Calculated properties

Crystal, Symmetry, Method, Vibrational Helmholtz free energy at 50 K [meV atom⁻¹], Vibrational Helmholtz free energy at 100 K [meV atom⁻¹], Vibrational Helmholtz free energy at 200 K [meV atom⁻¹], Vibrational Helmholtz free energy at 298 K [meV atom⁻¹], Vibrational Helmholtz free energy at 600 K [meV atom⁻¹], Vibrational Helmholtz free energy at 1000 K [meV atom⁻¹]
Mn4P6N12S, I-43m, r²SCAN, 100, 100, 94, 83, 19, -116
orthorhombic PbO, #31, r2SCAN+rVV10, 37, 31, 10, -22, -159, -399